[r²SCAN] Mg3P2 in Ia-3, at 300 K: isotopically pure lattice thermal conductivity = 7.1 W/(m K), isochoric heat capacity = 1.69 MJ/(m³ K), heat capacity weighted anharmonic linewidth percent of frequency = 1.0, cubic forces at classical thermal displacements percent of harmonic = 19
[r²SCAN] Ca4Al6O12S in I-43m, at 300 K: isotopically pure lattice thermal conductivity = 4.8 W/(m K), isochoric heat capacity = 1.83 MJ/(m³ K), heat capacity weighted anharmonic linewidth percent of frequency = 1.9, cubic forces at classical thermal displacements percent of harmonic = 15